DFT results

## Ca3I8Mg (R-3m, no. 166)
r²SCAN+rVV10 results
unit cell volume (hexagonal axes): 1405 Å³
number of formula units Z: 3

## EuHo2S4 (Pnma, no. 62)
PBE+U results
cell volume: 680.1 Å³
number of atoms in the cell: 28
volume per atom: 24.29 Å³

## Au4Ba2GaIn2 (I4/mmm, no. 139)
r²SCAN results
conventional cell volume (18 atoms): 469.1 Å³

## Se4Tl3V (I-43m, no. 217)
MACE-MPA-0 (machine-learned potential) results
volume of the unit cell: 474.8 Å³
number of atoms in the cell: 16

## FeSi-type RuSi (P2_13, no. 198)
r²SCAN results
unit cell volume: 104.2 Å³
number of atoms in the cell: 8
volume per atom: 13.02 Å³

## Br6NiSr (R-3, no. 148)
GGA-PBEsol results
cell volume (hexagonal axes, 24 atoms): 665.6 Å³

## AgMg (R-3m, no. 166)
DFT-LDA results
unit cell volume (hexagonal axes, Z = 3): 104.3 Å³

## Co12Pt4N3 (I4/mmm)
r²SCAN results
conventional cell volume (38 atoms): 420.7 Å³
volume per atom: 11.07 Å³